Computed values

formula & symmetry & theory & refractive index at long wavelengths & electronic permittivity & refractive index at 589 nm & birefringence at long wavelengths & birefringence at 589 nm & onset of direct absorption at 1 per μm [eV] \\
\hline
USr$_2$Na$_2$S$_6$ & C2/m & r²SCAN+rVV10 shifted to the HSE06 gap & 2.22 & 4.94 & 2.41 & 0.096 & 0.137 & 2.74 \\